DFT results

F2O3Sr2Ti (P4/nmm, tetragonal) / r2SCAN / mean Bader effective charge Q_B of Sr: 1.66 e / mean Bader effective charge Q_B of Ti: 2.27 e / mean Bader effective charge Q_B of O: -1.29 e / mean Bader effective charge Q_B of F: -0.86 e